Calculated properties

black dioptase (copper metasilicate) (space group R-3, #148), neutral copper vacancy (V_Cu), Cu-rich chemical potentials | r2SCAN meta-GGA | unrelaxed defect formation energy 4.66 eV | change in net magnetic moment 1.1 Bohr magnetons
monoclinic zinc diarsenide | r2SCAN meta-GGA | hole effective mass along the c axis 0.13 m₀ | mh* normal to the bc plane 0.71 m₀ | hole mass along the b-axis 6.7 m₀; vs experimental value: hole mass 2.45 m_e (monoclinic)